Simulation summary

Compound & Symmetry & Functional & Theoretical least direct gap by G0W0 with spin-orbit coupling [eV] & Theoretical excess of the least direct gap over the band gap by G0W0 with spin-orbit coupling [eV] \\
\hline
KAg2NbSe4 & Ama2 & G0W0@r2SCAN (with r2SCAN's spin-orbit coupling added) & 2.47 & 0.00 \\
Bi1 La1 O2 S1 & I4mm & G0W0@r2SCAN (with r2SCAN's spin-orbit coupling added) & 2.65 & 0.03 \\
Ba2 F10 Mg3 & C2/m & G0W0@r2SCAN (with r2SCAN's spin-orbit coupling added) & 11.82 & 0.00 \\
Al1 In1 N2 & Pna2_1 & G0W0@r2SCAN (with r2SCAN's spin-orbit coupling added) & 3.08 & 0.00 \\
Bi1 Ca2 H1 & P4/nmm & G0W0@r2SCAN (with r2SCAN's spin-orbit coupling added) & 1.96 & 0.97 \\
Al2 I1 Li1 Te3 & Pma2 & G0W0@r2SCAN (with r2SCAN's spin-orbit coupling added) & 2.98 & 0.00 \\
Cd4 Mg1 Te5 & I-4m2 & G0W0@r2SCAN (with r2SCAN's spin-orbit coupling added) & 1.87 & 0.00 \\
Cd1 Ga4 Sb4 Se1 & R3m & G0W0@r2SCAN (with r2SCAN's spin-orbit coupling added) & 0.41 & 0.00 \\
YIn2N3 & Cmc21 & G0W0@r2SCAN (with r2SCAN's spin-orbit coupling added) & 2.26 & 0.03 \\
Bi2 O3 & R3 & G0W0@r2SCAN (with r2SCAN's spin-orbit coupling added) & 4.13 & 0.09 \\
B1 N2 O6 P3 & P1 & G0W0@r2SCAN & 9.60 & 0.32 \\
Sc2Sn2O7 & P21/c & G0W0@r2SCAN (with r2SCAN's spin-orbit coupling added) & 4.80 & 0.00 \\